Calculated properties

formula; space group; theory; result
GaNaRb₂I₄; No. 10; HSE03; unit cell volume (8 atoms) 345.6 Å³
Li2PtH4; I4/mmm; r2SCAN meta-GGA; "conventional cell volume 132.0 Å³; number of atoms in the cell 14"
Rb2K2ZrPo4; P4/nmm; r2SCAN meta-GGA; "unit cell volume 748.6 Å³; number of formula units Z 2"
In₃Ta₅; No. 65; HSE06 hybrid DFT; "volume of the conventional unit cell 303.4 Å³; number of formula units Z 2; volume per atom 18.96 Å³"